Ba2 Cu1 Ni2 in R-3m, rhombohedral | r2SCAN | ΔHf: -0.02 eV/atom
Br3 Cr1 H4 N1 in P63, hexagonal | r2SCAN-L | net magnetic moment μ: 0.44 Bohr magnetons per atom
Al1 In1 N2 in Pmn21, orthorhombic, -0.8% axial strain in the [010] direction | PBEsol | ΔE vs. the undeformed cell: 0.631 meV per atom | σ_uniaxial (tensile > 0): -1.858 GPa
Er1 La1 O6 Sc2 in Pmc21, orthorhombic | a fit to the RPA's screening (on r2SCAN's bands) | inverse screening length: 1.45 Å⁻¹
Cd5 Hg5 S6 Se2 Te2 in I-4, tetragonal | HSE06 | theoretical smallest valence-to-conduction band separation at the same k-point: 0.89 eV
La4 S3 Te2 in Cmce, orthorhombic | r2SCAN+rVV10 | theoretical Eg: 0.00 eV
Ba7 Cd2 Te8 in R-3m, rhombohedral, neutral Cd vacancy (V_Cd) | r2SCAN+rVV10 | change in total cell magnetization due to one vacancy: 0.00 μ_B
Cd1 Cl3 Fr1 in Pm-3m, cubic | r2SCAN+rVV10 | mean net atomic charge of Fr from Bader analysis: 0.89 e | mean net atomic charge of Cd from Bader analysis: 1.24 e | mean net atomic charge of Cl from Bader analysis: -0.71 e
Ca3Pd4Bi2 in C2/m | r2SCAN | lattice parameter a: 10.24 angstrom | unit cell dimension b: 4.637 angstrom | cell length c: 9.003 angstrom
Al7 Nb1 in P2/m, monoclinic | PBEsol (remark: without LO-TO splitting) | highest-frequency Γ mode without LO–TO splitting: 345 cm-1
Mo3 S1 Se5 in Cm, monoclinic | r2SCAN+D3(BJ) | theoretical lowest direct band-gap energy E_dir: 1.545 eV
a-InGaZnO (atomic ratio In:Ga:Zn:O = 14.3:14.3:14.3:57.1), Sr on the Zn site (Sr_Zn), arithmetic mean over sites | HSE06 (remark: this method failed its lab check; a learned potential made the glass; the carrier often lies away from the defect) | (0/1+) donor level above the valence band: 0.65 eV | (0/1+) donor level below the conduction band: 2.04 eV
Cu1 Rh1 Si2 Y1 in I-4m2, tetragonal | r2SCAN | CIE L*: 74 | color coordinate a*: 2 | CIE 1976 b* coordinate: 11 | chroma in the CIE L*a*b* colour space: 12
Ba1 Br6 In2 Sn1 in R3, rhombohedral | r2SCAN+rVV10 | E_above_hull: 91 meV per atom | atomization energy per atom: 3.22 eV/atom | density ρ: 4.62 g/cm^3 | formation energy E_f calculated with spin–orbit coupling (SOC): -1.219 eV/atom
BaSrTe4 in P4/nbm, holes | r2SCAN + SOC (remark: The undoped crystal's own electrons and holes change the coefficient by 10 μV/K or more up to 10¹⁸ per cm³ at 600 K and up to 10¹⁹ at 900 K, and the second set's often at heavier doping and lower temperature too. Those values hang on the gap, and on giving electrons and holes the same relaxation time. r2SCAN usually makes a gap too narrow. HSE06 gives these bands a gap of 0.94 eV) | thermopower S with 1e+18 carriers/cm³ at 300 K: 409 uV/K | thermopower S with 1e+19 carriers/cm³ at 300 K: 218 uV/K | thermopower S with 1e+20 carriers/cm³ at 300 K: 74 uV/K
IrSiTe in P21/c, electrons | HSE06 + SOC | thermopower S with 1e+18 carriers/cm³ at 900 K: -776 uV/K | thermopower S with 1e+19 carriers/cm³ at 900 K: -580 uV/K | thermopower S with 1e+20 carriers/cm³ at 900 K: -382 uV/K | thermopower S with 1e+21 carriers/cm³ at 900 K: -190 uV/K